Computed values

Task: estimate the DFT (r2SCAN) result for Sr2MgPd4Sn3 [P-4m2].
Answer: Poisson ratio 0.41, crystal density 7.09 g/cm3 and bulk modulus B 77.1 GPa

Task: estimate the DFT (r2SCAN) result for Sr2PtAl7 [P-4m2].
Answer: Poisson ratio 0.31, crystal density 4.38 g/cm3 and bulk modulus B 67.3 GPa